compound, symmetry, functional, remark, magnetic moment per formula unit [μB]
Na2ScIn3Te6, I4/mcm, r2SCAN+rVV10, -, 0.00
Ge2W3O13, P1, r2SCAN meta-GGA, -, 0.00
AgCuAl2S4, I-42m, HSE06 hybrid DFT, -, 0.00
M'-type dysprosium tantalate, -, r2SCAN meta-GGA, 4f moments left out, 0.00
FeZn6, Fm-3m, DFT (PBEsol), other calculations of this phase find no net moment, 1.01
Sr4Co3RuO12, P2/m, r2SCAN+U, -, 0.00
Pt8Ag, P-31m, r2SCAN meta-GGA, -, 0.00
Ba3CoTa2O9, P-3m1, r2SCAN meta-GGA, other calculations of this phase find no net moment, 3.0
SrMg2UN4, I-42m, r2SCAN meta-GGA, -, 0.00
Zr2Ni12P7, P-6, r2SCAN meta-GGA, -, 0.00
SrCa5Sn3, Imm2, r2SCAN meta-GGA, -, 0.00
Sr3Sb2O, Cmcm, r2SCAN+rVV10, -, 0.00
LiSc(CN2)2, C2/m, rev-vdW-DF2, -, 0.00
CsFeTe2, I-4m2, r2SCAN meta-GGA, -, 0.00
Cs3CuF5, P4/mbm, r2SCAN meta-GGA, the magnetic order is undecided, 1.00
LiSnO(OH), Pmn21, optB86b-vdW, -, 0.00